Computed values

Calculations on interstitial Na in Zr3O3N2 [Cmcm] with the study of a defect (r2SCAN, against HSE06's band edges) yield a defect's formation energy in mid-gap, under the growth that favours it of -0.56 eV and an interstitial's formation energy in mid-gap, from its element of -1.26 eV.

With the study of a defect (r2SCAN, against HSE06's band edges, with one trapped carrier's self-interaction removed), we obtain for the As_Mo defect in orthorhombic Al2Mo3O12 a defect's formation energy in mid-gap, under the growth that favours it of 1.24 eV.

Calculations on the Ge_Sc defect in strontium scandium oxide Sr2Sc2O5 [C2/m] with the study of a defect (r2SCAN, against HSE06's band edges) yield a defect's formation energy in mid-gap, under the growth that favours it of 0.63 eV.

Calculations on interstitial H in Ba2Si3O8 [P21] with the study of a defect (r2SCAN, against HSE06's band edges) yield a defect's formation energy in mid-gap, under the growth that favours it of 0.94 eV.